First-principles data

crystal & symmetry & theory & E_f [eV atom⁻¹] \\
\hline
Co6Ti4ScLu & I4/mmm & PET-OMat-S (machine-learned potential) & -0.38 \\
SnSi5 & P2/m & LDA & 0.08 \\